{"formula": "rhombohedral DySe2Tl", "sg": "R-3m", "case": "conduction electrons", "xc": "r2SCAN with spin–orbit coupling", "Seebeck coefficient at 900 K (doping 1e+18 per cm³) [μV/K]": -795, "Seebeck coefficient at 900 K (doping 1e+19 per cm³) [μV/K]": -599, "Seebeck coefficient at 900 K (doping 1e+20 per cm³) [μV/K]": -401, "Seebeck coefficient at 900 K (doping 1e+21 per cm³) [μV/K]": -209}
{"formula": "orthorhombic EuNiSi2", "sg": "Cmcm", "case": "(010) face, terminated by half a layer of Eu over Si", "xc": "DFT (r2SCAN)", "work function [eV]": 2.33}
{"formula": "scheelite-type KO4Tc", "sg": "I41/a", "case": "(101) face, terminated by O over O, Tc and O, from the bulk band edges", "xc": "DFT (r2SCAN)", "surface ionization energy [eV]": 9.02}
{"formula": "cubic FeRuVZn", "sg": "F-43m", "xc": "DFT (r2SCAN)", "absorption of a small sphere in water (400 to 700 nm) [μm²/μm³]": 9.3, "absorption of a small sphere in water (700 to 1350 nm) [μm²/μm³]": 3.0}
{"formula": "tetragonal AlPd2Sc3", "sg": "P4/mmm", "xc": "DFT (r2SCAN)", "nearest neighbours (Sc–Pd) [Å]": 2.82, "nearest neighbours (Sc–Al) [Å]": 2.94}
{"formula": "LiTlS", "sg": "P4/nmm", "case": "Ni on Li's site", "xc": "r2SCAN+rVV10 with HSE06 band edges", "unpaired electrons (charge +2)": 3, "unpaired electrons (charge +1)": 2, "unpaired electrons (charge 0)": 1, "unpaired electrons (charge -1)": 0.00}
{"formula": "hexagonal BaGaO7YZn3", "sg": "P63mc", "case": "conduction electrons", "xc": "HSE06 with spin–orbit coupling", "Seebeck coefficient at 600 K (doping 1e+18 per cm³) [μV/K]": -446, "Seebeck coefficient at 600 K (doping 1e+19 per cm³) [μV/K]": -252, "Seebeck coefficient at 600 K (doping 1e+20 per cm³) [μV/K]": -92}
{"formula": "rhombohedral ordered Cd0.5Hg0.5S0.5Se0.5", "sg": "R3m", "xc": "DFT (r2SCAN)", "remark": "doubtful: the gap is so narrow that the bands may be crossed or inverted", "calculated smallest direct gap [eV]": 0.110}
{"formula": "trigonal MgN2Zn2", "sg": "P-3m1", "case": "aluminum incorporated on the zinc sublattice", "xc": "hybrid DFT (HSE06)", "transition level above valence band (+1/0) [eV]": 1.45, "transition level below conduction band (+1/0) [eV]": 0.00}
{"formula": "tetragonal Co2RuW", "sg": "P4/mmm", "xc": "DFT (r2SCAN)", "bulk modulus [GPa]": 245}
{"formula": "Ba2SrCa", "sg": "Cmmm", "xc": "DFT (r2SCAN)", "formation energy [eV/atom]": 0.01}
{"formula": "cryolite-type Cl6Na3Sc", "xc": "r2SCAN shifted to the HSE06 gap", "onset of direct absorption at 1 per μm [eV]": 5.68, "calculated onset above band gap [eV]": 0.05, "onset of direct absorption at 10 per μm [eV]": 5.76, "direct absorption at 589 nm [per μm]": 0.00, "efficiency of an ideal solar cell 0.5 μm thick by direct absorption [%]": 0.0}
{"formula": "Ba2MnO3", "sg": "C2/c", "xc": "r2SCAN+U", "isochoric specific heat at 298 K [J/(g K)]": 0.352}
{"formula": "boron potassium silicon oxide glass (B0.66K0.18Si0.16O1.4)", "xc": "r2SCAN+rVV10", "remark": "a learned potential made the glass", "electronic dielectric constant": 2.22, "static dielectric constant": 5.07}
{"formula": "Ba5In", "sg": "P4/mmm", "case": "+2.4% biaxial strain in the (100) plane, other dimensions held", "xc": "DFT-PBEsol", "lowest optical phonon at the zone centre (negative if imaginary) [cm⁻¹]": 22.61}
{"formula": "AgNiGaAl", "sg": "P4mm", "xc": "DFT-PBEsol", "lowest optical phonon at the zone centre (negative if imaginary) [cm⁻¹]": 72.90}
{"formula": "cubic Ga8Ni3Pd", "sg": "Pm-3m", "xc": "SCAN", "remark": "doubtful: it includes the strain energy of another functional's geometry", "formation energy [eV/atom]": -0.39}
{"formula": "Ga2IrO6", "sg": "P42/mnm", "xc": "DFT (r2SCAN)", "volume [Å³/atom]": 10.2}
{"formula": "orthorhombic O3SrZn2", "sg": "Immm", "xc": "MACE-MPA-0+D3(BJ) (machine-learned potential)", "bulk modulus [GPa]": 127}
{"formula": "orthorhombic YCmSe3", "sg": "Cmcm", "xc": "r2SCAN+rVV10", "distance to the next valence band of its spin [eV]": 0.21}
{"formula": "Pt4Cu3Ge", "sg": "I4/mmm", "case": "(116) surface", "xc": "DFT (r2SCAN)", "work function [eV]": 5.03}
{"formula": "tetragonal AlGa2Ir3", "sg": "P4/mmm", "xc": "DFT (r2SCAN)", "states at the Fermi level per eV per atom of its element (Ir 5d)": 0.33, "states at the Fermi level per eV per atom of its element (Ga 4s)": 0.057, "states at the Fermi level per eV per atom of its element (Ga 4p)": 0.073, "states at the Fermi level per eV per atom of its element (Al 3p)": 0.062}
{"formula": "monoclinic Rh2Zn", "sg": "C2/m", "xc": "DFT (r2SCAN)", "interband ε2 (3 eV)": 15, "interband ε2 (5 eV)": 6.4}
{"formula": "haradaite (O7Si2SrV)", "xc": "r2SCAN+U", "elastic constant (C11) [GPa]": 252, "elastic constant (C12) [GPa]": 41.2, "elastic constant (C13) [GPa]": 77.3, "elastic constant (C22) [GPa]": 135, "elastic constant (C23) [GPa]": 36.0, "elastic constant (C33) [GPa]": 285}
{"formula": "AlB2-type B2Mn", "sg": "P6/mmm", "case": "uniaxially strained by +1.5% along [1-100]", "experiment": "unstrained B2Mn (P6/mmm): band gap 0 eV (a metal, no gap)", "xc": "PBEsol+DMFT", "calculated band gap [eV]": 0.00}
{"formula": "Ba2ZnV2O8", "sg": "P21/c", "xc": "r2SCAN+D4", "formation energy [eV/atom]": -2.87}
{"formula": "beta-Al2O5Ti", "case": "gallium incorporated on the titanium sublattice", "xc": "r2SCAN with HSE06 band edges", "remark": "further charges may be stable", "zero phonon line (electron capture at charge 0) [eV]": 3.41, "relaxation energy (electron capture at charge 0) [eV]": 1.22, "mean phonon energy (electron capture at charge 0) [meV]": 68, "lower bound on the Huang Rhys factor (electron capture at charge 0)": 18.0, "classical barrier to nonradiative capture (electron capture at charge 0) [eV]": 0.98, "emission peak if radiative (electron capture at charge 0) [eV]": 2.19}
{"formula": "PdFeOTe", "sg": "P4/nmm", "case": "(101) surface, 10.5 Å film", "xc": "DFT-PBEsol", "remark": "doubtful: the cells may differ in a second way, such as a distortion that only some of them made, so their differences needn't come from the stated change", "net magnetic moment [μB/atom]": 0.82}
{"formula": "Sr (111) bonded to CaF2 (111)", "xc": "r2SCAN+rVV10", "remark": "this method failed a lab check: a work of adhesion's change between two substrates", "work of separation [J/m²]": 0.28, "work of adhesion (at most twice the metal's surface energy) [J/m²]": 0.28, "contact angle [degrees]": 110}
{"formula": "monoclinic ordered MgSiAs1.5P0.5", "sg": "C2", "case": "phosphorus vacancy defect", "xc": "r2SCAN with HSE06 band edges", "remark": "further charges may be stable", "zero phonon line (electron capture at charge +1) [eV]": 0.98, "relaxation energy (electron capture at charge +1) [eV]": 0.26, "mean phonon energy (electron capture at charge +1) [meV]": 27, "lower bound on the Huang Rhys factor (electron capture at charge +1)": 9.6, "classical barrier to nonradiative capture (electron capture at charge +1) [eV]": 0.50, "emission peak if radiative (electron capture at charge +1) [eV]": 0.72}
{"formula": "Na2Mn2OSe2", "sg": "I4/mmm", "xc": "r2SCAN with spin–orbit coupling", "magnetic anisotropy constant [MJ/m³]": 0.19, "magnetic anisotropy energy [meV per magnetic atom]": 0.076}
{"formula": "tetragonal Al2Te4Zn", "sg": "I-4", "case": "temperature: 300, grain: 20", "xc": "DFT-PBEsol", "lattice thermal conductivity in its best direction at 300 K by the Boltzmann equation in PBEsol [W/(m K)]": 4.71, "mean lattice thermal conductivity with one isotope of each element at 300 K by the Boltzmann equation in PBEsol [W/(m K)]": 4.68, "share of the heat-carrying phonons' scattering that is by four-phonon collisions at 300 K by the Boltzmann equation in PBEsol [%]": 9.0, "free path beyond which half of the heat is carried at 300 K by the Boltzmann equation in PBEsol [nm]": 70.5, "lattice thermal conductivity along a at 300 K by the Boltzmann equation in PBEsol [W/(m K)]": 4.50, "lattice thermal conductivity along b at 300 K by the Boltzmann equation in PBEsol [W/(m K)]": 4.50}